Calculated properties

Compound	Space group	Case	Theory	γ [mJ/(mol K²)]
Ti4RuPd	P4/mmm, No. 123	-	PBEsol+DMFT	12.330
Nb3V3C5N	P4/mmm	-	PBEsol+DMFT	24.92
CoAu5	P4/mmm, No. 123	-0.75% equibiaxial strain in (001)	PBEsol+DMFT	91.98
(110)-oriented Ti2NbCN2 surface	I4mm, No. 107	thickness t = 4.3 Å	PBEsol+DMFT	5.556
(0001)-oriented rhombohedral nickel subselenide surface (Ni3Se2)	-	thickness t = 14.2 Å	PBEsol+DMFT	12.890
Ti5CoZn4	P4/mmm, No. 123	-	PBEsol+DMFT	18.30
VFe3	Pm-3m, No. 221	-	PBEsol+DMFT	49.36
CoRhAg2Te8	C2/m, No. 12	-	PBEsol+DMFT	11.84